Simulation summary

Compound	Symmetry	Functional	Cv(50 K) [J/(mol K)]	Cv(100 K) [J/(mol K)]	Cv(200 K) [J/(mol K)]	Cv(298 K) [J/(mol K)]	Cv(600 K) [J/(mol K)]	Cv(1000 K) [J/(mol K)]	experiment
SrCa2S3	Immm	r²SCAN	30.6	86.4	128.4	139.2	147.0	148.8	-
orthorhombic Rb2AgVSe4	Fddd	r2SCAN+rVV10	98.4	148.0	180.0	189.6	196.8	198.4	-
CoTiTeO6	P-31c	r2SCAN+U	19.8	58.5	124.2	163.8	205.2	216.9	-
KC3O5N4H	P-1	r²SCAN	59	101	146	182	263	308	-
CdZnSeS	P3m1	r²SCAN	34.4	64.0	86.8	93.6	98.0	99.2	-
tetragonal Cu2ZnMnS4	I-42m	r²SCAN	52.0	107.2	163.2	181.6	194.4	197.6	-
B4C	Cm	r²SCAN	0.5	4.5	26.0	51.0	95.0	112.0	B4C (R-3m): heat capacity 53.76 J/(mol K) (298 K)
monoclinic Sn3Se2S2	C2/m	r2SCAN+rVV10	72.1	123.9	157.5	166.6	172.2	173.6	-
RbNaS	P4/nmm	r2SCAN+rVV10	28.5	52.8	67.8	71.4	74.1	74.4	-
ScAlO3	R-3	r²SCAN	4.0	22.0	63.5	88.0	113.5	120.5	-
A15 Ti3Ir	Pm-3n	r²SCAN	27.6	62.4	87.2	93.6	98.0	99.2	-
Y2CrVO8	F222	r2SCAN+U	31	98	181	222	272	289	-
tetragonal BaCu2O4	I4_1/a	r²SCAN	25.9	61.6	109.9	135.8	162.4	170.1	-
tetragonal Hf2RuPdSb2	I-42d	r²SCAN	46.2	102.6	135.0	142.8	148.2	148.8	-
orthorhombic Ca2ZnSb2	Ibam	r2SCAN+rVV10	50.0	93.0	115.0	120.5	123.5	124.5	-
α-Cs3Sb2Cl9	P-3m1	r2SCAN+rVV10	195	277	325	337	346	349	-
monoclinic Ag2MgMnO4	P2/m	r2SCAN+U	28.0	62.4	120.0	153.6	185.6	194.4	-
orthorhombic ordered NiGe0.5Si0.5	Pmc2_1	r²SCAN	7.6	24.2	40.0	45.0	48.6	49.4	-
orthorhombic Ho2S3	Pnma	r²SCAN	31.5	71.0	105.0	115.0	122.0	124.0	-
Y2SiCl2	P-3m1	r2SCAN+rVV10	31.5	76.5	108.0	116.5	122.5	124.0	-
orthorhombic Ga2GeO5	Pnnm	r²SCAN	18.4	56.0	111.2	143.2	180.8	192.0	-
rhombohedral NdZnPO	R-3m	r²SCAN	21.2	48.4	77.6	88.0	96.4	98.4	-
monoclinic AgIn(SO4)2	C2/m	r²SCAN	56	104	162	199	258	282	-
Na4Ga3Ge3O12Cl sodalite	-	r²SCAN	90	216	359	437	527	557	-
β-V2N	P-31m	r²SCAN	3.6	19.2	43.2	55.8	69.0	72.6	-
orthorhombic Mg2AlTaN4	Pmn2_1	r²SCAN	12.8	41.6	99.2	136.8	179.2	192.0	-
Co5PtS8	F-43m	r²SCAN	43	139	260	304	337	344	-
triclinic Rb4CuSi2O7	P-1	r²SCAN	94	160	230	269	319	337	-
V2S3	P-1	r²SCAN	17.0	53.5	96.0	110.0	121.0	123.5	-
monoclinic LiAg3Ir2O6	C2/m	r²SCAN	61	122	202	242	282	293	-
hexagonal Ba2SrI6	P-62m	r2SCAN+rVV10	155.7	202.5	218.7	222.3	224.1	224.1	-
orthorhombic CaMgPt	Pnma	r²SCAN	24.9	49.2	66.0	70.8	73.8	74.4	-